{"compound": "Tb2Ni2Al", "space_group": "Immm", "method": "DFT-r2SCAN", "mean phonon frequency (Tb) [cm-1]": 93, "mean phonon frequency (Ni) [cm-1]": 137, "mean phonon frequency (Al) [cm-1]": 256}
{"compound": "BaY2F8", "space_group": "C2/m", "method": "DFT-r2SCAN", "mean phonon frequency (Ba) [cm-1]": 98, "mean phonon frequency (Y) [cm-1]": 204, "mean phonon frequency (F) [cm-1]": 277}
{"compound": "SnTeSe", "space_group": "C2/m", "method": "r²SCAN+rVV10", "mean phonon frequency [cm-1]": 115, "Debye temperature of the mean phonon frequency [K]": 221, "widest phonon gap [cm-1]": 0, "zero point energy [meV/atom]": 21.4, "isochoric specific heat at 298 K [J/(g K)]": 0.223}
{"compound": "BaY3(BO3)4", "space_group": "R32", "method": "DFT-r2SCAN", "mean phonon frequency [cm-1]": 466, "Debye temperature of the mean phonon frequency [K]": 894, "widest phonon gap [cm-1]": 224, "zero point energy [meV/atom]": 86.7, "isochoric specific heat at 298 K [J/(g K)]": 0.531}
{"compound": "Hg2SnSe4", "space_group": "I-4", "method": "r²SCAN+rVV10", "mean phonon frequency (Hg) [cm-1]": 59, "mean phonon frequency (Sn) [cm-1]": 141, "mean phonon frequency (Se) [cm-1]": 141}
{"compound": "V3OF5", "space_group": "C2/m", "method": "r²SCAN+U", "mean phonon frequency (V) [cm-1]": 272, "mean phonon frequency (O) [cm-1]": 384, "mean phonon frequency (F) [cm-1]": 307}
{"compound": "BiO(IO3)", "space_group": "Pca21", "method": "r²SCAN+rVV10", "mean phonon frequency (Bi) [cm-1]": 99, "mean phonon frequency (I) [cm-1]": 201, "mean phonon frequency (O) [cm-1]": 381}
{"compound": "A15 Ti3Ir", "space_group": "Pm-3n", "method": "DFT-r2SCAN", "mean phonon frequency (Ti) [cm-1]": 188, "mean phonon frequency (Ir) [cm-1]": 112}
{"compound": "NbOI2", "space_group": "C2", "method": "r²SCAN+rVV10", "mean phonon frequency (Nb) [cm-1]": 205, "mean phonon frequency (O) [cm-1]": 382, "mean phonon frequency (I) [cm-1]": 100}
{"compound": "GaPSe2S2", "space_group": "P1", "method": "r²SCAN+rVV10", "mean phonon frequency (Ga) [cm-1]": 175, "mean phonon frequency (P) [cm-1]": 389, "mean phonon frequency (Se) [cm-1]": 145, "mean phonon frequency (S) [cm-1]": 251}
{"compound": "Cr2NiB2", "space_group": "Immm", "method": "DFT-r2SCAN", "mean phonon frequency [cm-1]": 383, "Debye temperature of the mean phonon frequency [K]": 735, "widest phonon gap [cm-1]": 123, "zero point energy [meV/atom]": 71.2, "isochoric specific heat at 298 K [J/(g K)]": 0.505}
{"compound": "La3YV4O16", "space_group": "C222", "method": "DFT-r2SCAN", "mean phonon frequency (La) [cm-1]": 141, "mean phonon frequency (Y) [cm-1]": 163, "mean phonon frequency (V) [cm-1]": 426, "mean phonon frequency (O) [cm-1]": 415}
{"compound": "ThGeO4", "space_group": "I41/a", "method": "DFT-r2SCAN", "mean phonon frequency (Th) [cm-1]": 126, "mean phonon frequency (Ge) [cm-1]": 295, "mean phonon frequency (O) [cm-1]": 438}
{"compound": "Hf2Te", "space_group": "C2/m", "method": "DFT-r2SCAN", "mean phonon frequency (Hf) [cm-1]": 112, "mean phonon frequency (Te) [cm-1]": 126}
{"compound": "SrSe2", "space_group": "I4/mcm", "method": "r²SCAN+rVV10", "mean phonon frequency (Sr) [cm-1]": 115, "mean phonon frequency (Se) [cm-1]": 131}
{"compound": "PrHo3S6", "space_group": "P21/m", "method": "DFT-r2SCAN", "mean phonon frequency (Pr) [cm-1]": 112, "mean phonon frequency (Ho) [cm-1]": 106, "mean phonon frequency (S) [cm-1]": 236}